Calculated properties

scheelite-type yttrium orthovanadate (I4$_1$/a), at 300 K by DFT (r2SCAN) → median phonon MFP for thermal transport 23 nm, v$_{median}$ of heat-carrying phonons 3.4 km/s, median relaxation time τ of the heat carriers 5.9 ps
AlN(10-10)/MgO(100) heterostructure by r2SCAN+rVV10 with HSE06 band edges → E$_v$(AlN) - E$_v$(MgO) 1.26 eV, E$_c$(AlN) - E$_c$(MgO) 0.210 eV; vs lab value: the interface of AlN with MgO: valence band offset = 0.2 eV (AlN's edge is the higher, film, XPS), conduction band offset = 1.5 eV (MgO's edge is the higher, film, XPS)
MgRu$_3$B$_4$ (Cmcm) by DFT (r2SCAN) → V$_{zz}$(Mg) 1.01 ×10²¹ V/m², asymmetry parameter of the electric field gradient at Mg 0.28, magnitude of the Mg quadrupole coupling constant 4.85 MHz, highest nuclear quadrupole resonance frequency of magnesium 1.43 MHz
Ag3MnS4 (I-42m) by DFT (r2SCAN) → DOS at the Fermi level 0.32 per eV per atom
CaHfAs2 (R-3m) by DFT (r2SCAN) → closest Hf–As contact distance 2.73 Å, closest Ca–As contact distance 2.94 Å
ScInS$_2$ (R-3m) by DFT (r2SCAN) → energy above the convex hull 49 meV atom⁻¹, crystal binding energy relative to isolated atoms 4.58 eV per atom, density ρ 4.10 g/cm^3
VCr2Rh9 (P4/mmm) by DFT (r2SCAN) → ħω_p 4.66 eV, r.m.s. Fermi speed 3.45 ×10⁵ m/s, ρλ 8.96 ×10⁻¹⁶ Ω m², lowest free-carrier plasma energy 3.78 eV, ω$_p$,max 5.04 eV, electrical resistivity times electron mean free path (ρ·λ) for transport along the best axis 7.68 ×10⁻¹⁶ Ω m²
ScSbS$_3$ (P2$_1$/m) by r2SCAN+rVV10 and r2SCAN → electron Fröhlich coupling constant 1.18, e⁻ polaron binding energy 44 meV, conduction-band polaron mass 0.99 mₑ, hole Fröhlich parameter α$_h$ 1.06, polaronic binding energy of a hole 39 meV, m* (hole polaron) 0.76 mₑ
SrPuO4 (C2/m) by DFT (r2SCAN) → phonon contribution to the Helmholtz free energy (T = 50 K) 58 meV atom⁻¹, phonon contribution to the Helmholtz free energy (T = 100 K) 56 meV atom⁻¹, phonon contribution to the Helmholtz free energy (T = 200 K) 46 meV atom⁻¹, phonon contribution to the Helmholtz free energy (T = 298 K) 28 meV atom⁻¹, phonon contribution to the Helmholtz free energy (T = 600 K) -66 meV atom⁻¹, phonon contribution to the Helmholtz free energy (T = 1000 K) -247 meV atom⁻¹
Cs2RbNa3As2 (R-3m) by DFT (LDA) → max. Γ phonon freq. (computed cell) 278.2 cm^-1
Y$_5$Pt$_2$O$_{12}$ (C2/m) by DFT (r2SCAN) (remark: the magnetic order is undecided) → magnetic moment per atom 0.05 μ_B/atom
Ag4ZrSe4 (I-42m), holes by r2SCAN+SOC → (PF/τ)_max (300 K) 12 ×10¹⁰ W/(m K² s), (PF/τ)_max (600 K) 28 ×10¹⁰ W/(m K² s), (PF/τ)_max (900 K) 36 ×10¹⁰ W/(m K² s)
AgCd$_2$GaSe$_2$S$_2$ (Fmm2) by DFT-PBEsol (remark: doubtful) → static dielectric constant 11.2
NaPuCl$_4$ (P4/mmm) by r2SCAN+rVV10 → Pu magnetic moment 4.79 μ_B
non-crystalline Sn-Zn-In-O (cation ratio Sn:Zn:In = 38:36:26) by r2SCAN+rVV10 (remark: a learned potential made the glass; this method failed its lab check; its conductivities tend to be low) → 100 K thermal conductivity by the Allen-Feldman (AF) method 0.447 W/(m·K), 150 K thermal conductivity by the Allen-Feldman (AF) method 0.592 W/(m·K), 200 K thermal conductivity by the Allen-Feldman (AF) method 0.692 W/(m·K), 250 K thermal conductivity by the Allen-Feldman (AF) method 0.762 W/(m·K), 400 K thermal conductivity by the Allen-Feldman (AF) method 0.868 W/(m·K), 500 K thermal conductivity by the Allen-Feldman (AF) method 0.899 W/(m·K)
LaPd3Se4 (Pm-3n) by r2SCAN+rVV10 → second-largest principal plasma energy ħω_p as a fraction of the largest 1, solar absorptance of a flat surface 61 %, daylight transmittance at a film thickness of 10 nm 34 %, −ε′/ε″ (633 nm) 0.00, R at 633 nm 42 %, ΔR between polarizations at 633 nm 0 points
TlCr$_2$OsO$_8$ (Cmmm) by r2SCAN+U → formation energy per atom -1.52 eV per atom
TaMo$_3$Se$_2$S$_6$ (Pmm2) by r2SCAN+rVV10 → band center ε_3p − E$_F$ of occupied S states -3.33 eV
RuCuGa$_2$ (I4/mmm) by DFT (r2SCAN) → formation energy per atom -0.19 eV per atom
Zr3Fe8Ga (R3m) by DFT (r2SCAN) → C11 248 GPa, C12 92.9 GPa, C13 81.4 GPa, C33 258 GPa, C44 65.0 GPa, C14 -12.9 GPa
Na$_2$InGaTe$_4$ (I-42m) by DFT (r2SCAN) → softest optical mode frequency at q = 0 (negative if unstable) 39.05 cm^-1
Mg$_4$Pt$_2$GaSi (P-6m2) by DFT (r2SCAN) → DOS near E$_F$ (about ±0.4 eV) 0.170 states/eV per atom
Ba$_6$In$_5$N (R-3c), neutral N vacancy (VN), N-rich by DFT (r2SCAN) → formation energy of the unrelaxed defect 2.62 eV
Pd12Cu3Ag (P4/mmm) by DFT (r2SCAN) → unscreened intraband plasma energy 6.22 eV, minimum Drude plasma frequency over polarization directions 6.05 eV, position of the lowest plasmon resonance 7.54 eV, −ε′/ε″ (633 nm) 0.71, absorptance averaged over the solar spectrum in the opaque limit 27 %, visible light transmittance of a 10 nm film 24 %
LaRu$_4$P$_3$ (P4/mmm) by DFT (r2SCAN) → ħω_p 4.19 eV, r.m.s. Fermi speed 4.21 ×10⁵ m/s, ρλ 13.5 ×10⁻¹⁶ Ω m², lowest free-carrier plasma energy 3.78 eV, ω$_p$,max 4.38 eV, electrical resistivity times electron mean free path (ρ·λ) for transport along the best axis 12.6 ×10⁻¹⁶ Ω m²
I41md NbP(001) on P-4m2 AlInAs2(100) [zincblende (110)], fit 4 by r2SCAN+rVV10 → closest atomic contact across the interface 2.62 Å
As$_2$O$_5$ (diarsenic pentoxide) (P4$_1$2$_1$2), N dopant on an O site (NO), site 8b at 0.02 0.76 0.67 by r2SCAN with HSE06 band edges → zero-phonon line for hole capture in charge state -1 2.34 eV
PtAl(100)/Ta$_3$I$_7$(001) by r2SCAN+rVV10 → closest atomic contact across the interface 2.81 Å, interface dipole Δ -0.13 eV
Ni$_4$Pd$_5$Cu (P4/mmm), double counting: fixed, bands: pbesol, kelvin: 600 by PBEsol+DMFT at 600 K with a fixed double counting, paramagnetic → gap in the paramagnetic DMFT spectral function 0.0 eV, DMFT quasiparticle mass enhancement m*/m$_b$ 1.94, Sommerfeld coefficient γ per formula unit from DMFT 113.2 mJ/(mol K²), largest screened local moment along one axis from paramagnetic DMFT 0.45 μ_B, maximum root-mean-square z component of the instantaneous local moment in DMFT 1.06 μ_B
W$_2$Al (P6$_3$/mmc) by DFT-PBEsol → DOS near E$_F$ (about ±0.2 eV) 0.691 states/eV per atom, intraband plasma frequency ω$_p$ (isotropic average) 5.062 eV, in-plane Drude plasma frequency 5.023 eV, ħω_p,c 5.141 eV, orientationally averaged ρλ figure of merit 9.124 10⁻¹⁶ Ω m², in-plane ρ$_0$ × λ (⊥ c) 8.924 10⁻¹⁶ Ω m²
Ag$_3$Zr$_2$F$_{14}$ (P-1) by DFT (r2SCAN) → V$_{zz}$(Zr) -4.21 ×10²¹ V/m², asymmetry parameter of the electric field gradient at Zr 0.78, magnitude of the Zr quadrupole coupling constant 17.9 MHz, highest nuclear quadrupole resonance frequency of zirconium 4.91 MHz
Cs2CaPaS4 (P2/m) by hybrid DFT (HSE06) → computed direct band gap 1.85 eV